First-principles data

| formula | space group | system | functional | remark | result |
|---|---|---|---|---|---|
| orthorhombic Cs2TiO2S | Cmcm | - | DFT-r2SCAN | - | electrons per atom (filled shells, Cs 5p) 5.9; band centre from the valence band top (filled shells, Cs 5p) -7.68 eV; electrons per atom (filled shells, Ti 3d) 2.2; band centre from the valence band top (filled shells, Ti 3d) -2.60 eV; electrons per atom (filled shells, O 2p) 5.0; band centre from the valence band top (filled shells, O 2p) -2.25 eV |
| AgGa3Sn | P21/m | - | DFT-r2SCAN | - | absorption of a small sphere in water (400 to 700 nm) 7.9 μm²/μm³; absorption of a small sphere in water (700 to 1350 nm) 2.1 μm²/μm³ |
| orthorhombic RbClO2 | Cmcm | - | DFT-r2SCAN | - | shear modulus 8.5 GPa; Young's modulus 22.5 GPa; Poisson ratio 0.32; density 3.17 g/cm³; hydrostatic bulk modulus 19.1 GPa; universal anisotropy index 0.78 |
| hexagonal Ni2HfSb | P6_3/mmc | - | DFT-r2SCAN | - | shear modulus 69 GPa; Young's modulus 182 GPa |
| monoclinic Li3PuCl7 | Cm | - | DFT-HSE06 | - | calculated band gap 2.2 eV |
| rhombohedral AlS | R3m | - | r2SCAN+rVV10 | - | density 2.25 g/cm³; energy above competing phases 39 meV/atom; cohesive energy 4.42 eV/atom |
| tetragonal MgY2ScC | P4/mmm | Hf atom occupying a Sc lattice site (Hf_Sc), 1 of 6 replaced | DFT-HSE06 | - | density of states within about 0.4 eV of the Fermi level 0.602 states/eV per atom |
| monoclinic CoMnSeO6 | C2/c | absolute temperature 600 K | r2SCAN+U | - | median speed (heat carriers along the worst direction) 2.4 km/s; median lifetime (heat carriers along the worst direction) 5.3 ps |
| cubic TiAu3 | Pm-3m | - | EAM (force field) | - | longitudinal speed of sound in a polycrystal 3.402 km/s; transverse speed of sound in a polycrystal 1.277 km/s; elastic Debye temperature 166.2 K |
| CsCo2F6 | I41/amd | - | r2SCAN+U | - | field gradient Vzz (Cs) -1.09 ×10²¹ V/m²; field gradient's asymmetry (Cs) 0.00; quadrupole coupling size (Cs) 0.090 MHz; highest NQR line (Cs) 0.019 MHz; field gradient Vzz (Co) -11.5 ×10²¹ V/m²; field gradient's asymmetry (Co) 0.62 |
| trigonal BiGeTe3 | P-31m | - | r2SCAN+rVV10 | - | magnetic moment 0.0 μB per atom |
| monoclinic Na2BeSiO4 | P2_1/c | Al atom occupying a Be lattice site (Al_Be) | r2SCAN with HSE06 band edges | further charges may be stable | unpaired electrons (charge +1) 0.00; unpaired electrons (charge 0) 1 |
| tetragonal SrCaCo4N4 | I422 | - | PET-OMat-S (machine-learned potential) | - | formation energy -0.4 eV per atom |
| Ag3Zn4In | Pmma | - | DFT-r2SCAN | - | interband ε2 (0.5 eV) 71; interband ε2 (0.75 eV) 32; interband ε2 (1 eV) 24; interband ε2 (1.25 eV) 28; interband ε2 (1.5 eV) 38; interband ε2 (2 eV) 25 |
| rhombohedral Ba3FeO4 | R-3c | - | r2SCAN+U | - | Curie Weiss temperature -0.33 K |
| orthorhombic Ga2ReN3 | Cmc2_1 | - | DFT-r2SCAN | - | magnetic moment 0.0 μB per atom |
| Al0.633Ru0.367As | F-43m | random alloy | DFT-r2SCAN | - | mean nearest neighbour distances (Al–As) 2.46 Å; mean nearest neighbour distances (Ru–As) 2.37 Å |
| orthorhombic Ag2HgSnTe2S2 | Fmm2 | - | r2SCAN+rVV10 | - | permittivity at 633 nm (ε1) 9.1; permittivity at 633 nm (ε2) 6.1 |
| orthorhombic Ba3In2GeSi | Imm2 | - | DFT-r2SCAN | - | plasma frequency 2.06 eV; rms Fermi velocity 3.81 ×10⁵ m/s; resistivity times mean free path 46.6 ×10⁻¹⁶ Ω m²; lowest plasma frequency 0.67 eV; highest plasma frequency 2.86 eV; resistivity times mean free path along best axis 24.3 ×10⁻¹⁶ Ω m² |
| tetragonal Nb4FeGe3 | I4/mcm | - | DFT-r2SCAN | - | nearest neighbours (Fe–Fe) 2.49 Å; nearest neighbours (Ge–Ge) 2.49 Å; nearest neighbours (Fe–Ge) 2.54 Å; nearest neighbours (Nb–Ge) 2.68 Å |
| orthorhombic AgInTeS4 | Imma | - | HSE06 with spin–orbit coupling | - | undoped Seebeck coefficient (a, 600 K) -539 μV/K; undoped Seebeck coefficient (a, 900 K) -332 μV/K; undoped Seebeck coefficient (b, 600 K) -680 μV/K; undoped Seebeck coefficient (b, 900 K) -493 μV/K; undoped Seebeck coefficient (c, 600 K) -647 μV/K; undoped Seebeck coefficient (c, 900 K) -369 μV/K |
| film of I-42d AgGaTe2(110) on F-43m GaSb(110) | - | - | r2SCAN+rVV10 | not checked against measurements | valence offset (film less substrate) -0.43 eV; conduction offset (film less substrate) -0.10 eV |
| orthorhombic MgCoAl4 | Pmma | - | DFT-r2SCAN | - | formation energy -0.2 eV per atom |
| Li2Sb | P-62c | - | r2SCAN with spin–orbit coupling | The undoped crystal's own electrons and holes change the coefficient by 10 μV/K or more up to 10²¹ per cm³ at 300 K, up to 10²¹ at 600 K and up to 10²¹ at 900 K, and the second set's often at heavier doping and lower temperature too. Those values, of which some even have their sign reversed, hang on the overlap, and on giving electrons and holes the same relaxation time. r2SCAN can close a real gap. HSE06 gives these bands no gap | undoped conductivity over relaxation time (300 K) 170 ×10¹⁸ per Ω m s; undoped conductivity over relaxation time (600 K) 170 ×10¹⁸ per Ω m s; undoped conductivity over relaxation time (900 K) 180 ×10¹⁸ per Ω m s |
| NaCaClBr2 | Cmcm | - | SCAN+rVV10 | - | calculated band gap 4.9 eV |
| rhombohedral CoAuS2 | R-3m | CB electrons | HSE06 with spin–orbit coupling | - | highest power factor over relaxation time (300 K) 28 ×10¹⁰ W/(m K² s); highest power factor over relaxation time (600 K) 88 ×10¹⁰ W/(m K² s); highest power factor over relaxation time (900 K) 150 ×10¹⁰ W/(m K² s) |
| SrAs2 | P21/c | temperature: 300 | PET-OMAD, anharmonic (SCPH), at 300 K, on a structure that the potential relaxed and DFT didn't | - | volume at 300 K by SCPH in a learned potential 26.86 Å³ per atom |
| Y2C on top of AlGaN2(000-1) | - | - | r2SCAN with HSE06 band edges | this method failed its lab check | electron barrier 1.61 eV; hole barrier 2.57 eV |
| tetragonal FeNi9Zn2 | P4/mmm | - | DFT-r2SCAN | - | site moments (Fe) 3.14 μB; site moments (Zn) -0.04 μB |
| triclinic Ba4SnGe3O12 | P1 | +2% equibiaxial strain in (001), other strain components zero | DFT-PBEsol | - | electron effective mass 0.52 electron masses |
| orthorhombic Ag2FeF5 | Immm | - | r2SCAN+U and HSE06 | - | static dielectric constant 8 |
| orthorhombic NbCoNiPt | Pmmm | - | DFT-r2SCAN | - | states at Fermi level with spin-orbit coupling 0.30 per eV per atom; cohesive energy with spin-orbit coupling 5.50 eV/atom |